Formula  Space group  Functional  Result
LiNi2FeO4  #139  r2SCAN+U  average linear thermal expansion coefficient at room temperature from r2SCAN+U in the full quasi-harmonic approximation 11.7 10⁻⁶/K; fraction of the positive contribution to thermal expansion canceled by modes with negative Grüneisen parameters at room temperature (r2SCAN+U) 0.0 %
K3VSe4  Pnma  r2SCAN+rVV10  volumetric mass density 3.34 g/cc; signed distance to the hull of all other phases (positive above) -60 meV atom⁻¹; cohesive energy 3.57 eV per atom